First-principles data

r2SCAN+U predicts that Na2NiF5 (C2/c, #15) has an isochoric heat capacity C_V at T = 50 K of 31.2 J/(mol K), an isochoric heat capacity C_V at T = 100 K of 80.8 J/(mol K), an isochoric heat capacity C_V at T = 200 K of 142.4 J/(mol K), an isochoric heat capacity C_V at T = 298 K of 168.0 J/(mol K), an isochoric heat capacity C_V at T = 600 K of 190.4 J/(mol K) and an isochoric heat capacity C_V at T = 1000 K of 196.0 J/(mol K).
In the lab, BiBr3 (P21/c) shows a heat capacity of 109 J/(mol K) (298 K). r2SCAN+rVV10 gives bismuth bromide (BiBr3) (C2/m, #12) an isochoric heat capacity C_V at T = 50 K of 60.0 J/(mol K), an isochoric heat capacity C_V at T = 100 K of 84.8 J/(mol K), an isochoric heat capacity C_V at T = 200 K of 95.6 J/(mol K), an isochoric heat capacity C_V at T = 298 K of 97.6 J/(mol K), an isochoric heat capacity C_V at T = 600 K of 99.2 J/(mol K) and an isochoric heat capacity C_V at T = 1000 K of 99.6 J/(mol K).
r²SCAN gives Pb2UO2(PO4)2 (P-1) an isochoric heat capacity C_V at T = 50 K of 75 J/(mol K), an isochoric heat capacity C_V at T = 100 K of 142 J/(mol K), an isochoric heat capacity C_V at T = 200 K of 219 J/(mol K), an isochoric heat capacity C_V at T = 298 K of 266 J/(mol K), an isochoric heat capacity C_V at T = 600 K of 333 J/(mol K) and an isochoric heat capacity C_V at T = 1000 K of 357 J/(mol K).
r²SCAN gives Cu3Au-type Pt3In an isochoric heat capacity C_V at T = 50 K of 46.8 J/(mol K), an isochoric heat capacity C_V at T = 100 K of 79.2 J/(mol K), an isochoric heat capacity C_V at T = 200 K of 94.0 J/(mol K), an isochoric heat capacity C_V at T = 298 K of 97.2 J/(mol K), an isochoric heat capacity C_V at T = 600 K of 99.2 J/(mol K) and an isochoric heat capacity C_V at T = 1000 K of 99.6 J/(mol K).
r2SCAN+rVV10 gives ordered W0.5Mo0.5SeS (P-3m1, #164) an isochoric heat capacity C_V at T = 50 K of 11.7 J/(mol K), an isochoric heat capacity C_V at T = 100 K of 32.7 J/(mol K), an isochoric heat capacity C_V at T = 200 K of 57.0 J/(mol K), an isochoric heat capacity C_V at T = 298 K of 65.7 J/(mol K), an isochoric heat capacity C_V at T = 600 K of 72.3 J/(mol K) and an isochoric heat capacity C_V at T = 1000 K of 73.8 J/(mol K).
r²SCAN predicts that La6TeO12 (R-3) has an isochoric heat capacity C_V at T = 50 K of 74 J/(mol K), an isochoric heat capacity C_V at T = 100 K of 186 J/(mol K), an isochoric heat capacity C_V at T = 200 K of 327 J/(mol K), an isochoric heat capacity C_V at T = 298 K of 391 J/(mol K), an isochoric heat capacity C_V at T = 600 K of 450 J/(mol K) and an isochoric heat capacity C_V at T = 1000 K of 466 J/(mol K).
In the lab, WO2 (P21/c) shows a heat capacity of 55.7 J/(mol K) (298.15 K). r2SCAN+U gives WO2 (Fm-3m) an isochoric heat capacity C_V at T = 50 K of 5.1 J/(mol K), an isochoric heat capacity C_V at T = 100 K of 17.4 J/(mol K), an isochoric heat capacity C_V at T = 200 K of 39.0 J/(mol K), an isochoric heat capacity C_V at T = 298 K of 52.8 J/(mol K), an isochoric heat capacity C_V at T = 600 K of 68.1 J/(mol K) and an isochoric heat capacity C_V at T = 1000 K of 72.3 J/(mol K).
r2SCAN+rVV10 predicts that Hg3ZrS2Cl6 (P21/c, #14) has an isochoric heat capacity C_V at T = 50 K of 124 J/(mol K), an isochoric heat capacity C_V at T = 100 K of 198 J/(mol K), an isochoric heat capacity C_V at T = 200 K of 260 J/(mol K), an isochoric heat capacity C_V at T = 298 K of 280 J/(mol K), an isochoric heat capacity C_V at T = 600 K of 294 J/(mol K) and an isochoric heat capacity C_V at T = 1000 K of 298 J/(mol K).
r²SCAN gives LiCa3RuO6 (R-3c, #167) an isochoric heat capacity C_V at T = 50 K of 24 J/(mol K), an isochoric heat capacity C_V at T = 100 K of 91 J/(mol K), an isochoric heat capacity C_V at T = 200 K of 179 J/(mol K), an isochoric heat capacity C_V at T = 298 K of 220 J/(mol K), an isochoric heat capacity C_V at T = 600 K of 257 J/(mol K) and an isochoric heat capacity C_V at T = 1000 K of 268 J/(mol K).
r²SCAN gives CaAgInF6 (P42nm, #102) an isochoric heat capacity C_V at T = 50 K of 58.5 J/(mol K), an isochoric heat capacity C_V at T = 100 K of 115.2 J/(mol K), an isochoric heat capacity C_V at T = 200 K of 174.6 J/(mol K), an isochoric heat capacity C_V at T = 298 K of 198.0 J/(mol K), an isochoric heat capacity C_V at T = 600 K of 216.9 J/(mol K) and an isochoric heat capacity C_V at T = 1000 K of 221.4 J/(mol K).
r²SCAN predicts that Ir3Si4 (Pnma) has an isochoric heat capacity C_V at T = 50 K of 30.8 J/(mol K), an isochoric heat capacity C_V at T = 100 K of 75.6 J/(mol K), an isochoric heat capacity C_V at T = 200 K of 129.5 J/(mol K), an isochoric heat capacity C_V at T = 298 K of 150.5 J/(mol K), an isochoric heat capacity C_V at T = 600 K of 168.0 J/(mol K) and an isochoric heat capacity C_V at T = 1000 K of 172.2 J/(mol K).
r2SCAN+U gives K2NiF4-type rubidium tetrafluoromanganate(II) (Rb2MnF4) an isochoric heat capacity C_V at T = 50 K of 56.0 J/(mol K), an isochoric heat capacity C_V at T = 100 K of 108.5 J/(mol K), an isochoric heat capacity C_V at T = 200 K of 148.4 J/(mol K), an isochoric heat capacity C_V at T = 298 K of 161.7 J/(mol K), an isochoric heat capacity C_V at T = 600 K of 170.8 J/(mol K) and an isochoric heat capacity C_V at T = 1000 K of 173.6 J/(mol K).
r2SCAN+rVV10 gives C16H18Cs2N4O12V2 (P-1) an isochoric heat capacity C_V at T = 50 K of 151 J/(mol K), an isochoric heat capacity C_V at T = 100 K of 275 J/(mol K), an isochoric heat capacity C_V at T = 200 K of 464 J/(mol K), an isochoric heat capacity C_V at T = 298 K of 616 J/(mol K), an isochoric heat capacity C_V at T = 600 K of 918 J/(mol K) and an isochoric heat capacity C_V at T = 1000 K of 1102 J/(mol K).
r²SCAN gives Ta3Cr3N (Fd-3m, #227) an isochoric heat capacity C_V at T = 50 K of 30.8 J/(mol K), an isochoric heat capacity C_V at T = 100 K of 84.7 J/(mol K), an isochoric heat capacity C_V at T = 200 K of 133.7 J/(mol K), an isochoric heat capacity C_V at T = 298 K of 151.9 J/(mol K), an isochoric heat capacity C_V at T = 600 K of 168.0 J/(mol K) and an isochoric heat capacity C_V at T = 1000 K of 172.2 J/(mol K).
r2SCAN+rVV10 predicts that CsPaOS2 (P21/m, #11) has an isochoric heat capacity C_V at T = 50 K of 45.5 J/(mol K), an isochoric heat capacity C_V at T = 100 K of 78.5 J/(mol K), an isochoric heat capacity C_V at T = 200 K of 104.0 J/(mol K), an isochoric heat capacity C_V at T = 298 K of 113.0 J/(mol K), an isochoric heat capacity C_V at T = 600 K of 121.0 J/(mol K) and an isochoric heat capacity C_V at T = 1000 K of 123.5 J/(mol K).
Measurements on Sn2S3 (Pnma) find a heat capacity of 28.711 cal/(mol K) (298 K). r2SCAN+rVV10 gives ottemannite tin sesquisulfide (Sn2S3) (Pnma, #62) an isochoric heat capacity C_V at T = 50 K of 35.0 J/(mol K), an isochoric heat capacity C_V at T = 100 K of 71.5 J/(mol K), an isochoric heat capacity C_V at T = 200 K of 105.0 J/(mol K), an isochoric heat capacity C_V at T = 298 K of 115.0 J/(mol K), an isochoric heat capacity C_V at T = 600 K of 122.0 J/(mol K) and an isochoric heat capacity C_V at T = 1000 K of 124.0 J/(mol K).